DFT results

[r²SCAN+rVV10 shifted to the HSE06 gap] Zn2O2F4 [Cm, no. 8]: refractive index at long wavelengths = 1.48, electronic permittivity = 2.18, refractive index at 589 nm = 1.49, birefringence at long wavelengths = 0.064, birefringence at 589 nm = 0.066, Abbe number = 64
[r²SCAN shifted to the HSE06 gap] TlNpO3(TeO3) [P1]: refractive index at long wavelengths = 2.04, electronic permittivity = 4.16, refractive index at 589 nm = 2.13, birefringence at long wavelengths = 0.255, birefringence at 589 nm = 0.315, onset of direct absorption at 1 per μm = 2.70 eV